Simulation summary

formula; symmetry; functional; calculated Eg (direct) [eV]
EuFe4Cm3O12; Pm; HSE06 hybrid DFT; 2.41